DFT results

tetragonal MgCd2WN4 in No. 121 was studied in PBEsol, where its cell volume V equals 229.7 Å³ and its number of formula units Z equals 2.

tetragonal WP in No. 105 was studied in r2SCAN, where its cell volume V equals 115.6 Å³, its number of atoms in the cell equals 8 and its volume per atom equals 14.45 Å³.

Within PET-OMat-S (machine-learned potential), tetragonal MgNaAgSnS4 in No. 82 is found to have a cell volume V (Z = 2) of 408.3 Å³ and a volume per atom of 25.52 Å³.

rhombohedral Y2LuAlO6 in No. 148 was studied in PET-OMat-S (machine-learned potential), where its cell volume V (hexagonal axes, Z = 3) equals 369.2 Å³.

Within r2SCAN, rhombohedral Y2Mn5Co12 in No. 160 is found to have a cell volume V (hexagonal axes) of 770.6 Å³ and a number of formula units Z of 3.

Within r2SCAN+rVV10, monoclinic Rb3NaCu2P2 in No. 6 is found to have a cell volume V of 213.4 Å³ and a number of formula units Z of 1.

Within PBEsol, monoclinic Ga2Al10As3P5Sb4 in No. 8 is found to have a cell volume V of 1142 Å³, a number of atoms in the cell of 48 and a volume per atom of 23.79 Å³.

Within SevenNet-l3i5 (machine-learned potential), monoclinic LuScTa2O8 in No. 3 is found to have a cell volume V of 148.0 Å³ and a number of atoms in the cell of 12.

Within r2SCAN+rVV10, rhombohedral AgBiSe2 in No. 166 is found to have a cell volume V (hexagonal axes, 24 atoms) of 589.4 Å³ and a volume per atom of 24.56 Å³.

rhombohedral Mg2RhIn3 in No. 166 was studied in LDA, where its cell volume V (hexagonal axes) equals 365.8 Å³ and its number of atoms in the cell equals 18.

Within r2SCAN, orthorhombic Y5Rh2Pt2 in No. 64 is found to have a cell volume V (36 atoms) of 821.2 Å³.

Within r2SCAN+rVV10, trigonal PbSn2O6 in No. 162 is found to have a cell volume V of 112.4 Å³ and a number of formula units Z of 1.

ZrZn3 in Pm-3m was studied in PET-MAD-S 1.6 (machine-learned potential), where its cell volume V equals 65.57 Å³ and its number of atoms in the cell equals 4.

plattnerite (PbO2) was studied in r2SCAN, where its cell volume V (Z = 2) equals 84.60 Å³.

Within r2SCAN+D3(BJ)+SOC, tetragonal MgYSn2 in No. 139 is found to have a cell volume V of 192.3 Å³ and a number of atoms in the cell of 8.

tetragonal CuCdO2 in No. 88 was studied in r2SCAN, where its cell volume V (32 atoms) equals 367.4 Å³ and its volume per atom equals 11.48 Å³.

trigonal CdHgSSe in No. 156 was studied in Stillinger-Weber (force field), where its cell volume V (4 atoms) equals 105.5 Å³.

Within MEAM (force field), Ni in Fm-3m is found to have a cell volume V (4 atoms) of 43.67 Å³ and a volume per atom of 10.92 Å³.

Within SevenNet-l3i5 (machine-learned potential), LaYO3 in P3m1 is found to have a cell volume V (5 atoms) of 76.53 Å³.

Within PET-OMAD-S (machine-learned potential), tetragonal TiGe3 in No. 139 is found to have a cell volume V of 130.9 Å³ and a number of formula units Z of 2.

SC16 AlAs was studied in GFN1-xTB (tight binding), where its cell volume V equals 310.1 Å³ and its number of formula units Z equals 8.

Li3H2F in P-3m1 was studied in vdW-DF-cx, where its cell volume V (Z = 1) equals 50.97 Å³.

Within r2SCAN+SOC, Cu2TlAlSe3S in P1 is found to have a cell volume V (Z = 1) of 181.1 Å³.

Within r2SCAN, Ca2GeN2 in P42/mbc is found to have a cell volume V of 624.4 Å³ and a number of atoms in the cell of 40.